Calculated properties

| Formula | Symmetry | Theory | Result |
|---|---|---|---|
| Ti2BiKO6 | Fm-3m, #225 | r²SCAN | volume of the conventional unit cell (Z = 4) 471.4 Å³ |
| SbInTe3 | P2_1/m, #11 | LDA | volume of the conventional unit cell (Z = 2) 311.8 Å³ |
| Au2CuSb4 | R-3m | GGA-PBEsol | volume of the conventional unit cell (hexagonal axes) 481.3 Å³; number of formula units Z 3; volume per atom 22.92 Å³ |
| Hf3Sr2S8 | C2/m, #12 | r2SCAN+rVV10 | volume of the conventional unit cell (26 atoms) 655.7 Å³; volume per atom 25.22 Å³ |